Task: estimate the r2SCAN meta-GGA result for Ni₂₁Zn₂B₆ (space group Fm3̄m).
Answer: log moment slope with log volume 4.50 and hydrostatic bulk modulus 235 GPa

Task: estimate the r2SCAN meta-GGA result for FeNi₂Al₃ (space group P4/mmm).
Answer: log moment slope with log volume 4.36 and hydrostatic bulk modulus 156 GPa

Q: What does r2SCAN meta-GGA give for Co₃InN (space group Pm3̄m)?
A: The log moment slope with log volume is 0.98 and the hydrostatic bulk modulus is 211 GPa.

Q: What does r2SCAN meta-GGA give for MgMnAu₄ (space group P4/mmm)?
A: The log moment slope with log volume is 0.28 and the hydrostatic bulk modulus is 116 GPa.

Task: estimate the r2SCAN meta-GGA result for Rh₂CoGa (space group Fm3̄m).
Answer: log moment slope with log volume 0.33 and hydrostatic bulk modulus 220 GPa

Q: What does r2SCAN meta-GGA give for AuVS₂ (space group P6₃/mmc)?
A: The log moment slope with log volume is 8.05 and the hydrostatic bulk modulus is 67.1 GPa.

Q: What does r²SCAN+rVV10 give for C₆ON₂S₄F (space group Cmc2₁)?
A: The log moment slope with log volume is 5.27 and the hydrostatic bulk modulus is 18.7 GPa.

Task: estimate the r2SCAN meta-GGA result for Hf₂TaMn₃ (space group P6₃/mmc).
Answer: log moment slope with log volume 1.85 and hydrostatic bulk modulus 106 GPa

Task: estimate the r2SCAN meta-GGA result for FeNiAs (space group Pm).
Answer: log moment slope with log volume 0.76 and hydrostatic bulk modulus 139 GPa

Task: estimate the r2SCAN meta-GGA result for MnFeAl₂ (space group Pmmm).
Answer: log moment slope with log volume 1.07 and hydrostatic bulk modulus 113 GPa

Q: What does r²SCAN+U give for Ba₂NiRuO₆ (space group R3̄m)?
A: The log moment slope with log volume is 0.00 and the hydrostatic bulk modulus is 119 GPa.

Task: estimate the r2SCAN meta-GGA result for TiCoZn₂ (space group Pmmn).
Answer: log moment slope with log volume 3.28 and hydrostatic bulk modulus 128 GPa

Task: estimate the r²SCAN+rVV10 result for ordered NbTe₀.₅Se₁.₅ (space group P3m1).
Answer: log moment slope with log volume 0.89 and hydrostatic bulk modulus 32.8 GPa